Calculated properties

Compound	Space group	Case	Method	Result
MgZrAg	-	film with its surfaces parallel to the (110) planes, film thickness ~12 Å, plane indexed on the ordered lattice, Cu replacing the outermost Ag atoms	PBEsol	mean distance to the closest neighbouring atom 2.749 angstrom; distance between the outermost atomic planes 9.636 angstrom; nearest-neighbour distance from a substitution site to the rest of the slab 2.654 angstrom
MgTi2C	R-3m	+5.4% shear strain between [11-20] and [0001]	r2SCAN	mean distance to the closest neighbouring atom 2.342 angstrom; minimum distance from Mg to its nearest neighbors 3.049 angstrom; longest Mg–X distance (X = first-shell neighbor) 3.240 angstrom
Nb2IrAl3	No. 194	(10-10) surface, d_slab = 4.5 Å	r2SCAN	mean distance to the closest neighbouring atom 2.519 angstrom; slab thickness between the outermost nuclei 2.997 angstrom; shortest interatomic distance 2.496 angstrom
AgTi4	I4/mmm	+3% shear strain between [100] and [001]	r2SCAN	mean distance to the closest neighbouring atom 2.826 angstrom; minimum distance from Ti to its nearest neighbors 2.812 angstrom; longest Ti–X distance (X = first-shell neighbor) 2.982 angstrom
Sc3Co	No. 194	constrained to the Sc3Sn lattice	r2SCAN	mean distance to the closest neighbouring atom 3.079 angstrom; Co-site bond length averaged over the 12 nearest neighbours 3.160 angstrom
Na2Li2IrO4	No. 12	(001) surface, d_slab = 6.0 Å	r2SCAN	mean distance to the closest neighbouring atom 1.985 angstrom; slab thickness between the outermost nuclei 4.349 angstrom; shortest interatomic distance 1.825 angstrom
2H delafossite silver aluminium oxide	-	[11-20]–[1-100] shear strain: +2.4%	HSE06	mean distance to the closest neighbouring atom 1.954 angstrom; minimum distance from Al to its nearest neighbors 1.905 angstrom; longest Al–X distance (X = first-shell neighbor) 1.938 angstrom
Ir2Rh	No. 164	(0001) surface, d_slab = 13.2 Å	r2SCAN	mean distance to the closest neighbouring atom 2.676 angstrom; slab thickness between the outermost nuclei 10.93 angstrom; shortest interatomic distance 2.662 angstrom
WTiO4	No. 109	(110) surface, d_slab = 9.5 Å	r2SCAN	mean distance to the closest neighbouring atom 1.889 angstrom; slab thickness between the outermost nuclei 9.408 angstrom; shortest interatomic distance 1.821 angstrom
Cs2PbZnF6	No. 225	constrained to the Rb2PbZnF6 lattice	r2SCAN	mean distance to the closest neighbouring atom 2.286 angstrom; Cs-site bond length averaged over the 12 nearest neighbours 3.140 angstrom
PtPdIn	C2/m	+5.4% shear strain between [010] and [001]	r2SCAN	mean distance to the closest neighbouring atom 2.732 angstrom; minimum distance from Pd to its nearest neighbors 2.712 angstrom; longest Pd–X distance (X = first-shell neighbor) 3.116 angstrom
CuBiS2	No. 166	(11-20) surface, d_slab = 8.3 Å	HSE06	mean distance to the closest neighbouring atom 2.251 angstrom; slab thickness between the outermost nuclei 6.260 angstrom; shortest interatomic distance 2.145 angstrom
FeB-type hafnium monosilicide	-	[010]–[100] shear strain: +3.38%	r2SCAN	mean distance to the closest neighbouring atom 2.547 angstrom; minimum distance from Si to its nearest neighbors 2.436 angstrom; longest Si–X distance (X = first-shell neighbor) 2.877 angstrom
La2Ag3Pd	Pmm2	on the lattice of La2Ag3Ni	r2SCAN	mean distance to the closest neighbouring atom 2.823 angstrom; Pd-site bond length averaged over the 9 nearest neighbours 3.037 angstrom
Y2GaSi2	-	film with its surfaces parallel to the (100) planes, film thickness ~8 Å, plane indexed on the ordered lattice, Tb replacing the outermost Y atoms	PBEsol	mean distance to the closest neighbouring atom 2.657 angstrom; distance between the outermost atomic planes 6.204 angstrom; nearest-neighbour distance from a substitution site to the rest of the slab 2.894 angstrom
La2Ni4InSi3	No. 115	uniaxial ε_[100] = -4.5%, ε⊥ = 0	r2SCAN	mean distance to the closest neighbouring atom 2.491 angstrom; minimum distance from La to its nearest neighbors 3.054 angstrom; longest La–X distance (X = first-shell neighbor) 3.528 angstrom